{"compound": "hexagonal Mo2MnIr9", "space_group": "P63/mmc", "method": "r2SCAN+rVV10", "magnetization M [Bohr magnetons per atom]": 0.29}
{"compound": "orthorhombic KGdCuS3", "space_group": "Cmcm", "method": "r2SCAN meta-GGA", "magnetization M [Bohr magnetons per atom]": 0.00}